Calculated properties

| Compound | Space group | System | Theory | Lowest ω_opt(Γ) (< 0 if imaginary) [1/cm] |
|---|---|---|---|---|
| FePdPt2 | P4/mmm | +0.75% uniaxial strain along [110] | r2SCAN | 104.5 |
| BiBaO₃ | R3 | - | r2SCAN | 90.40 |
| GaInZnTe₄ | I4̄ | - | PBEsol | 50.73 |
| ZrSeTe | P-3m1 | - | r²SCAN+D3(BJ) | 24.26 |